DFT results

Formula, Space group, Theory, Remark, Result
thallium molybdenum oxide (Tl₃Mo₁₀O₃₀), C2/m, r2SCAN+U, -, volume of the conventional unit cell 1255 Å³; number of formula units Z 2
NiPtGe₂Si₂, R-3m, r2SCAN meta-GGA, -, volume of the conventional unit cell (hexagonal axes) 282.5 Å³; number of formula units Z 3
Ta-Re compound Ta₃Re₂, I4/mmm, r2SCAN meta-GGA, -, volume of the conventional unit cell (10 atoms) 165.0 Å³
AgScBaS₂Se, Cmcm, DFT (PBEsol), -, volume of the conventional unit cell 551.2 Å³; number of atoms in the cell 24
Co-Ni compound CoNi, P-6m2, PET-OMat-S (machine-learned potential), -, volume of the conventional unit cell (Z = 1) 21.60 Å³
Zr-Pd-In compound ZrPdIn, P6₃/mmc, r2SCAN meta-GGA, -, volume of the conventional unit cell (6 atoms) 113.9 Å³
CaC₂N₂SeS, P-1, DFT (PBEsol), doubtful: it relaxed to a cell whose proportions differ from the given one's by over 8%, volume of the conventional unit cell 245.5 Å³; number of atoms in the cell 14
ScMgNS, P4/mmm, OFR2, -, volume of the conventional unit cell (4 atoms) 56.49 Å³
wurtzite cadmium oxide, -, PBEsol+U, -, volume of the conventional unit cell (Z = 2) 65.17 Å³
hafnium silicide (Hf₂Si₃), Pmmn, r2SCAN+rVV10, -, volume of the conventional unit cell 163.8 Å³; number of atoms in the cell 10
barium silver indium germanide (BaAgIn₂Ge), I4mm, r2SCAN meta-GGA, -, volume of the conventional unit cell (Z = 2) 262.9 Å³
Th2AsPo5, Amm2, r2SCAN+rVV10, -, volume of the conventional unit cell (Z = 2) 526.1 Å³
potassium aluminum silicide (KAlSi), F-43m, DFT (PBEsol), -, volume of the conventional unit cell (Z = 4) 295.9 Å³; volume per atom 24.66 Å³
bismuth chromium selenide (BiCr₃Se₆), C2/m, r2SCAN+rVV10, -, volume of the conventional unit cell (20 atoms) 471.8 Å³
Pd-Ni-In compound PdNi₆In₅, Imm2, SevenNet-l3i5 (machine-learned potential), -, volume of the conventional unit cell 409.2 Å³; number of atoms in the cell 24
Ta-Hg-Pb-Bi compound TaHgPbBi, P4/nmm, r2SCAN meta-GGA, -, volume of the conventional unit cell (Z = 2) 209.1 Å³
cubic sodium thiophosphate, -, HSE06 hybrid DFT, -, volume of the conventional unit cell (Z = 2) 343.7 Å³
Ba-Eu-Zn compound Ba₂EuZn₂, I4/mmm, r2SCAN meta-GGA, -, volume of the conventional unit cell (Z = 2) 358.8 Å³
C₄₄H₃₄N₂S₆, P-1, rVV10, -, volume of the conventional unit cell 861.6 Å³; number of formula units Z 1
Er-Ni-In compound Er₅Ni₂In, I4/mcm, DFT (PBEsol), -, volume of the conventional unit cell 732.2 Å³; number of atoms in the cell 32; volume per atom 22.88 Å³
Li24Mn7Cr5O36, P1, r2SCAN+U, -, volume of the conventional unit cell 596.9 Å³; number of formula units Z 1
ZnMgNa₄Si₂O₈, P1, DFT (PBE), -, volume of the conventional unit cell 209.2 Å³; number of formula units Z 1
RhCo4Ni, P3m1, DFT (PBEsol), -, volume of the conventional unit cell 66.54 Å³; number of formula units Z 1
RbNaZrS3, C2/c, r2SCAN+rVV10, -, volume of the conventional unit cell 644.4 Å³; number of formula units Z 4; volume per atom 26.85 Å³